With r²SCAN+rVV10, we obtain for BiPtTe [P213] a signed spin polarisation of the current (majority +, minority −) of 0.00 %, an rms group velocity of electrons at the Fermi energy of 5.74 10⁵ m/s, a minimum plasma energy ħω_p over all directions of 3.91 eV, a ρ_0λ of 19.5 10⁻¹⁶ Ω m², a ρ × λ (best axis) of 19.5 10⁻¹⁶ Ω m² and a ρ × λ (worst-case axis) of 19.5 10⁻¹⁶ Ω m².

With WC, we obtain for Cu₃Ga [Fm3̄m] (on the lattice of Co3Ga) a D(E) averaged from about 0.2 eV below to about 0.2 eV above E_F of 0.251 states/eV per atom and an average v_F of 12.19 10⁵ m/s.

Calculations on ScInAl₂ [P4/mmm] with DFT (r2SCAN) yield a density of states at the Fermi energy of 0.33 per eV per atom.

With DFT (r2SCAN), we obtain for Pd2Au2Zn3 [C2/m] a mean net atomic charge of Pd from Bader analysis of -0.37 e, a mean net atomic charge of Au from Bader analysis of -0.44 e and a mean net atomic charge of Zn from Bader analysis of 0.55 e.

Calculations on electrons as charge carriers in Cs₆OCl₄ [R3̄c] with HSE06 with spin–orbit coupling yield a thermopower S with 1e+18 carriers/cm³ at room temperature of -379 μV/K, a thermopower S with 1e+19 carriers/cm³ at room temperature of -191 μV/K and a thermopower S with 1e+20 carriers/cm³ at room temperature of -56 μV/K.

With r²SCAN with spin–orbit coupling, we obtain for Rb₂KVF₆ [C2/m] a μ₀M_spin of 0.13 T.

With PET-OMat-S (machine-learned potential), we obtain for TiAg₂Pt [P4/mmm] an E_form of -0.12 eV/atom.

With HSE06+D3, we obtain for SrO₄Br₂ [Ccce] a cell volume per atom of 17.9 Å³ per atom.

Calculations on C₁₂H₁₇FN₂O₃ [P1̄] with r²SCAN+rVV10 yield an elastic stiffness C44 of 4.2 GPa, an elastic stiffness C55 of 9.3 GPa, an elastic stiffness C66 of 8.2 GPa, an elastic stiffness C14 of -0.7 GPa, an elastic stiffness C15 of -2.8 GPa and an elastic stiffness C16 of -5.3 GPa.

Calculations on Sc2CoZn [P4/mmm] with DFT (r2SCAN) yield an unscreened intraband plasma energy of 4.10 eV, a smallest principal Drude plasma energy ħω_p of 2.62 eV, a lowest plasmon frequency of 13.57 eV, a solar energy absorption of an opaque layer of 48 %, a T_vis of a 10 nm film of 31 % and a spectral width of the hyperbolic regime of 0.00 eV.

Calculations on MgCr₃(SO₄)₆ [R3] with r²SCAN+U yield a mean net atomic charge of Mg from Bader analysis of 1.80 e, a mean net atomic charge of Cr from Bader analysis of 2.08 e, a mean net atomic charge of S from Bader analysis of 4.14 e and a mean net atomic charge of O from Bader analysis of -1.37 e.

With DFT (r2SCAN), we obtain for ordered ZrFeRhGa₀.₅Al₀.₅ [P4̄m2] a reflection dip wavelength λ_dip of 620 nm and a minimum reflectance of the dip of 43 %.